tetragonal PtIr3Ba2Sb4 (space group #115) by DFT (r2SCAN) -> imaginary part of the interband dielectric function at 0.5 eV 44, imaginary part of the interband dielectric function at 0.75 eV 46, imaginary part of the interband dielectric function at 1 eV 29, imaginary part of the interband dielectric function at 1.25 eV 23, imaginary part of the interband dielectric function at 1.5 eV 16, imaginary part of the interband dielectric function at 2 eV 9.0
tetragonal Ag2Mg9Ca (space group #141) by DFT (r2SCAN) -> imaginary part of the interband dielectric function at 3 eV 4.9, imaginary part of the interband dielectric function at 5 eV 1.4
rhombohedral Al7Au3Sm (space group #167) by DFT (r2SCAN) -> imaginary part of the interband dielectric function at 0.5 eV 21, imaginary part of the interband dielectric function at 0.75 eV 18, imaginary part of the interband dielectric function at 1 eV 28, imaginary part of the interband dielectric function at 1.25 eV 31, imaginary part of the interband dielectric function at 1.5 eV 29, imaginary part of the interband dielectric function at 2 eV 32
monoclinic Zn7Cu4Sr3 (space group #12) by DFT (r2SCAN) -> imaginary part of the interband dielectric function at 3 eV 5.4, imaginary part of the interband dielectric function at 5 eV 3.9
Y3Pd2Ag (space group Cmmm) by DFT (r2SCAN) -> imaginary part of the interband dielectric function at 3 eV 5.0, imaginary part of the interband dielectric function at 5 eV 8.8
hexagonal Zn3AuPdIrZr3 (space group #174) by DFT (r2SCAN) -> imaginary part of the interband dielectric function at 0.5 eV 112, imaginary part of the interband dielectric function at 0.75 eV 50, imaginary part of the interband dielectric function at 1 eV 28, imaginary part of the interband dielectric function at 1.25 eV 23, imaginary part of the interband dielectric function at 1.5 eV 24, imaginary part of the interband dielectric function at 2 eV 25
Sc2RuInC (space group P4/mmm) by DFT (r2SCAN) -> imaginary part of the interband dielectric function at 3 eV 13, imaginary part of the interband dielectric function at 5 eV 8.6
Ba2SrYO4 (space group P2/m) by DFT (r2SCAN) -> imaginary part of the interband dielectric function at 0.5 eV 3.1, imaginary part of the interband dielectric function at 0.75 eV 0.73, imaginary part of the interband dielectric function at 1 eV 1.2, imaginary part of the interband dielectric function at 1.25 eV 0.40, imaginary part of the interband dielectric function at 1.5 eV 0.67, imaginary part of the interband dielectric function at 2 eV 0.58
rhombohedral AgRh2B (space group #160) by DFT (r2SCAN) -> imaginary part of the interband dielectric function at 3 eV 9.3, imaginary part of the interband dielectric function at 5 eV 7.3
tetragonal Ni2LaGe2 (space group #139) by DFT (r2SCAN) -> imaginary part of the interband dielectric function at 0.5 eV 45, imaginary part of the interband dielectric function at 0.75 eV 23, imaginary part of the interband dielectric function at 1 eV 14, imaginary part of the interband dielectric function at 1.25 eV 11, imaginary part of the interband dielectric function at 1.5 eV 9.2, imaginary part of the interband dielectric function at 2 eV 12
cubic Mn4TaMg (space group #216) by DFT (r2SCAN) -> imaginary part of the interband dielectric function at 3 eV 16, imaginary part of the interband dielectric function at 5 eV 9.0
Ag3Au4Al (space group P4/mmm) by DFT (r2SCAN) -> imaginary part of the interband dielectric function at 3 eV 5.1, imaginary part of the interband dielectric function at 5 eV 4.1
triclinic Al4Ag5 (space group #2) by DFT (r2SCAN) -> imaginary part of the interband dielectric function at 3 eV 14, imaginary part of the interband dielectric function at 5 eV 2.7
tetragonal Ag8Pd4Ca (space group #139) by DFT (r2SCAN) -> imaginary part of the interband dielectric function at 3 eV 8.5, imaginary part of the interband dielectric function at 5 eV 3.6
hexagonal Au2Ag3Pd (space group #191) by DFT (r2SCAN) -> imaginary part of the interband dielectric function at 3 eV 7.3, imaginary part of the interband dielectric function at 5 eV 4.1
CuHgCr4S8 (space group F-43m) by DFT (r2SCAN) -> imaginary part of the interband dielectric function at 0.5 eV 14, imaginary part of the interband dielectric function at 0.75 eV 2.8, imaginary part of the interband dielectric function at 1 eV 2.1, imaginary part of the interband dielectric function at 1.25 eV 2.9, imaginary part of the interband dielectric function at 1.5 eV 3.6, imaginary part of the interband dielectric function at 2 eV 6.6